Simulation summary

According to HSE06, the C-Lu pair (C_{O}–Lu_{Hf}) in monoclinic hafnium oxide (remark: shallow levels aren't counted) has a minimum stable charge of -3 e.

According to HSE06, a zinc divacancy (V_{Zn}–V_{Zn}) in monoclinic InGaZnO4 (IGZO) (space group P2/m) (ordered alloy phase) (remark: v_Zn–v_Zn(-4) may not be converged; v_Zn–v_Zn can rearrange into a lower defect; shallow levels aren't counted) has a minimum stable charge of -4 e.